At the GGA-PBEsol level, a Hᵢ× center in Mn₂NiGe (P4/mmm, No. 123) (32-atom simulation cell) shows a density of states within about 0.4 eV of the Fermi level of 0.820 states/eV per atom, a spin polarisation near the Fermi level of -0.11 %, a net spin moment of the cell of 36.58 μB and a largest spin moment on one atom of 2.293 μB.

At the EAM (force field) level, Ta5WMo4 (P4/mmm) shows a shear modulus (Hill average) of 89.81 GPa, a Young's modulus (Hill average) of 237.4 GPa, an elastic constant C11 of 319.6 GPa, an elastic constant C12 of 172.9 GPa, an elastic constant C13 of 173.2 GPa and an elastic constant C33 of 320.2 GPa.

According to AM05, YbPt (Pm3̄m, No. 221) has a mean Fermi velocity of 0.383 10⁵ m/s.

According to r²SCAN, dititanium nitride (R3̄m, No. 166) has a shear modulus of 81.4 GPa, a Young's modulus of 212 GPa, a Poisson ratio of 0.30, a density of 4.87 g/cm³, a hydrostatic bulk modulus of 178 GPa and a universal anisotropy index of 2.2. As measured, Ti2N (P42/mnm) has a density of 4.91 g/cm³ (X-ray density).

According to r2SCAN with spin–orbit coupling, Zn₃MnSe₄ (P4̄3m, No. 215) has a magnetic anisotropy constant of -0.022 MJ/m³ and a magnetic anisotropy energy of -0.025 meV per magnetic atom.

According to r²SCAN, HoPt₂In (P6₃/mmc, No. 194) has a colour CIELAB (L*) of 76, a colour CIELAB (a*) of 2, a colour CIELAB (b*) of 5 and a colour CIELAB (C*) of 5.

At the r2SCAN+rVV10 level, Be₂BrCl₃ (Cm, No. 8) shows a volume of 23.0 Å³ per atom.

According to r²SCAN, Ti₂RhIr₅ (Pbam, No. 55) has a plasma frequency of 5.40 eV, a rms Fermi velocity of 4.73 ×10⁵ m/s, a resistivity times mean free path of 8.75 ×10⁻¹⁶ Ω m², a lowest plasma frequency of 5.18 eV, a highest plasma frequency of 5.75 eV and a resistivity times mean free path along best axis of 7.91 ×10⁻¹⁶ Ω m².

According to r2SCAN+U on a learned potential's paths, Sr vacancy diffusion in SrNi₄O₈ (R3̄m, No. 166) (ion charge: 2, path: the easiest) has a migration barrier of 0.63 eV.

According to r²SCAN, ScHf2Ga2 (P4/mbm) has a magnetisation of 0.13 T and a spin polarisation at Fermi level of 39 %.

According to r2SCAN+rVV10, trigonal Sm₂O₂Se (011̄1) covered by cubic BaO (100) has a work of separation of 0.820 J/m², a shortest distance across of 2.37 Å and an interface dipole of -2.82 eV.

At the r²SCAN level, Mg₇SiN₆(1 1 0) (Ibam, No. 72) shows a surface energy of 1.60 J/m².